Calculated properties

Q: What does r²SCAN+rVV10 with HSE06 band edges give for the ZrTe3 (001) [P21/m]/AlF3 (11-20) [R-3c] interface (remark: this method failed a lab check: a barrier's change between two metals on one substrate)?
A: The φBn is 2.09 eV and the φBp is 8.65 eV.